compound; space group; functional; result
zinc-blende InSb; F-43m; SevenNet-0 (machine-learned potential); "unit cell volume 292.1 Å³; number of atoms in the cell 8"
PbSr5S6; C2/m; r2SCAN+rVV10; conventional cell volume (24 atoms) 650.4 Å³
Al3Cu2Y; P6/mmm; DFT-HSE06; "volume of the unit cell (6 atoms) 99.93 Å³; volume per atom 16.65 Å³"
Ti3O2; R-3c; DFT-r2SCAN; "unit cell volume (hexagonal axes) 333.0 Å³; number of formula units Z 6"
Nb2Hf7RbN10; R-3m; DFT-r2SCAN; unit cell volume (hexagonal axes, Z = 3) 730.2 Å³
ZrBaO2; R3m; MACE-MPA-0 (machine-learned potential); "volume of the unit cell (hexagonal axes) 238.4 Å³; number of atoms in the cell 12"
L12 AuAg3; Pm-3m; EAM (force field); "volume of the conventional unit cell 67.25 Å³; number of atoms in the cell 4"
BaCaTi2N4; P4mm; DFT-HSE06; "unit-cell volume 117.2 Å³; number of atoms in the cell 8"
Ga5MnSc3; Amm2; DFT-r2SCAN; "cell volume V (Z = 2) 318.1 Å³; volume per atom 17.67 Å³"
SrHBr2; Pm; DFT-PBEsol; "unit cell volume 202.6 Å³; number of formula units Z 2"
Be3Pd2Si; P63/mmc; DFT-r2SCAN; unit-cell volume (Z = 2) 129.4 Å³
MoPdS4; Imma; PET-MAD-S 1.6 (machine-learned potential); cell volume (24 atoms) 461.6 Å³
Hg3CdS2SeTe; Amm2; DFT-r2SCAN; unit cell volume (16 atoms) 466.3 Å³
IrRuO4; Cmmm; DFT-PBEsol; "unit cell volume 125.4 Å³; number of formula units Z 2"
GaMgH5; Pnma; r2SCAN+rVV10; "unit cell volume 323.7 Å³; number of formula units Z 4; volume per atom 11.56 Å³"
Cd5STe4; R3m; Stillinger-Weber (force field); "cell volume V (hexagonal axes, 30 atoms) 959.9 Å³; volume per atom 32.00 Å³"
IrRhY2Te2; I-42d; r2SCAN+rVV10; conventional cell volume (Z = 4) 546.5 Å³
CaAl2S4; I-4; r2SCAN+rVV10; "cell volume V 314.7 Å³; number of formula units Z 2"
15R-silicon carbide; -; DFT-PBEsol; unit cell volume (hexagonal axes, Z = 15) 310.0 Å³
Ni2Fe3; C2/m; MACE-MPA-0 (machine-learned potential); volume of the conventional unit cell (Z = 2) 115.8 Å³
Mo2Ti2Nb3; R-3m; PET-OMat-S (machine-learned potential); "volume of the unit cell (hexagonal axes) 358.8 Å³; number of atoms in the cell 21"
AlGa2YN4; Pmm2; DFT-HSE06; "volume of the conventional unit cell (8 atoms) 99.95 Å³; volume per atom 12.49 Å³"
lead metatantalate (PbTa2O6); P4/mmm; DFT-PBEsol; "conventional cell volume 124.5 Å³; number of formula units Z 1; volume per atom 13.83 Å³"
Sn3TaSe8; P2/m; r2SCAN+D3(BJ); "volume of the conventional unit cell 309.7 Å³; number of formula units Z 1"
NiYB4; I4/mmm; r2SCAN+rVV10; "volume of the unit cell 477.6 Å³; number of atoms in the cell 48"
Sc3Ni5Cu7Cd3; P63mc; r2SCAN+rVV10; cell volume V (Z = 4) 982.1 Å³
CuGeF6; P3; DFT-r2SCAN; unit cell volume (Z = 3) 283.5 Å³
AgCoBaP; P4/nmm; DFT-r2SCAN; "cell volume V 174.6 Å³; number of formula units Z 2"
AlFeLi2O4; Pc; r2SCAN+U; "unit cell volume 168.8 Å³; number of atoms in the cell 16"
Ga3Pt2; P-3m1; DFT-r2SCAN; "cell volume V 81.82 Å³; number of formula units Z 1"
W2GeSiTe8; Pmmm; DFT-r2SCAN; "unit cell volume 344.0 Å³; number of atoms in the cell 12; volume per atom 28.66 Å³"
A15 IrV3; -; SevenNet-0 (machine-learned potential); unit cell volume (8 atoms) 109.6 Å³